{"formula": "CuScS₂", "sg": "P3m1", "case": "V_S, defect on 1c at 2/3, 1/3, 0.14, in the growth limit where it forms most readily", "xc": "r2SCAN with HSE06 band edges", "remark": "further charges may be stable", "defect formation energy at the valence band maximum (q = +2) [eV]": 0.99, "defect formation energy at the valence band maximum (q = +1) [eV]": 2.17, "defect formation energy at the valence band maximum (q = 0) [eV]": 2.32}
{"formula": "stannite-type Cu₂ZnSnS₄", "case": "V_Sn, growth conditions giving the lowest defect formation energy", "xc": "r2SCAN with HSE06 band edges", "defect formation energy at the valence band maximum (q = +2) [eV]": 3.01, "defect formation energy at the valence band maximum (q = -1) [eV]": 3.82, "defect formation energy at the valence band maximum (q = -2) [eV]": 4.94, "defect formation energy at the valence band maximum (q = -3) [eV]": 6.35}
{"formula": "Cs2Ni3S4", "sg": "P63/mmc", "case": "Cs vacancy, in the growth that favours it most", "xc": "r2SCAN+rVV10 with HSE06 band edges", "defect formation energy at the valence band maximum (q = +1) [eV]": 0.11, "defect formation energy at the valence band maximum (q = 0) [eV]": 0.75, "defect formation energy at the valence band maximum (q = -1) [eV]": 1.64}
{"formula": "Pd(NO₃)₂", "sg": "P2₁/c", "case": "V_Pd, equilibrated with the crystal's decomposition phases", "xc": "r2SCAN+rVV10 with HSE06 band edges", "defect formation energy at the valence band maximum (q = 0) [eV]": 2.41, "defect formation energy at the valence band maximum (q = -2) [eV]": 4.68}
{"formula": "SnSiSe3", "sg": "P21/c", "case": "Si on Se's site, site 4e at 0.51 0.72 0.81, in the growth that favours it most", "xc": "r2SCAN+rVV10 with HSE06 band edges", "remark": "further charges may be stable", "defect formation energy at the valence band maximum (q = +1) [eV]": 1.77, "defect formation energy at the valence band maximum (q = 0) [eV]": 2.04, "defect formation energy at the valence band maximum (q = -1) [eV]": 2.92, "defect formation energy at the valence band maximum (q = -2) [eV]": 3.93}
{"formula": "Y3BiO3", "sg": "C2/m", "case": "Bi vacancy, in the growth that favours it most", "xc": "r2SCAN with HSE06 band edges", "defect formation energy at the valence band maximum (q = +1) [eV]": 0.10}
{"formula": "Cu₃GaAl₂Se₆", "sg": "C2", "case": "V_Se, 4c site at fractional coordinates (0.08, 0.12, 0.17), growth optimized for forming this defect", "xc": "r2SCAN with HSE06 band edges", "defect formation energy at the valence band maximum (q = +2) [eV]": 1.50, "defect formation energy at the valence band maximum (q = +1) [eV]": 2.57, "defect formation energy at the valence band maximum (q = 0) [eV]": 2.20, "defect formation energy at the valence band maximum (q = -1) [eV]": 3.58, "defect formation energy at the valence band maximum (q = -2) [eV]": 5.35}
{"formula": "Bi2O3", "sg": "P21/c", "case": "C on O's site, site 4e at 0.22 0.05 0.34, in the growth that favours it most", "xc": "r2SCAN with HSE06 band edges", "remark": "further charges may be stable", "defect formation energy at the valence band maximum (q = +4) [eV]": -3.67, "defect formation energy at the valence band maximum (q = +2) [eV]": 1.44, "defect formation energy at the valence band maximum (q = +1) [eV]": 2.96, "defect formation energy at the valence band maximum (q = 0) [eV]": 5.12, "defect formation energy at the valence band maximum (q = -1) [eV]": 7.52, "defect formation energy at the valence band maximum (q = -2) [eV]": 9.01}